DFT results

1. triclinic Sb12Se2Te21 [P1], distant pair: rVV10 (remark: doubtful: the cell's symmetry or starting geometry may have kept it from a lower structure) pair interaction energy E_int (negative values indicate attraction) -0.603 eV
2. tetragonal Ba7YAu2Ga2 [I4/mmm], closely spaced dopants: DFT (PBEsol) (remark: doubtful) pair interaction energy E_int (negative values indicate attraction) 0.052 eV
3. orthorhombic Ca10PbSb5 [Amm2], distant pair: PET-OMat-S (machine-learned potential) pair interaction energy E_int (negative values indicate attraction) 0.017 eV
4. rhombohedral Y2Pd6PS7 [R3], distant pair: hybrid DFT (HSE06) (remark: doubtful: it includes the strain energy of another functional's geometry) pair interaction energy E_int (negative values indicate attraction) 0.024 eV
5. Rb2Sr4Bi2O9F [Pmmm], middle pair: DFT (PBEsol) (remark: doubtful: the cell's symmetry or starting geometry may have kept it from a lower structure) pair interaction energy E_int (negative values indicate attraction) 0.386 eV
6. Mg25Mn2Se27 [I-4m2], middle pair: HISS (remark: doubtful: it includes the strain energy of another functional's geometry) pair interaction energy E_int (negative values indicate attraction) 0.000 eV
7. AlGe13C2 [Cm], middle pair: hybrid DFT (HSE06) (remark: doubtful: it includes the strain energy of another functional's geometry) pair interaction energy E_int (negative values indicate attraction) -0.002 eV
8. monoclinic Ag11AuSn4 [Pm], closely spaced dopants: hybrid DFT (HSE06) (remark: doubtful: it includes the strain energy of another functional's geometry) pair interaction energy E_int (negative values indicate attraction) 0.040 eV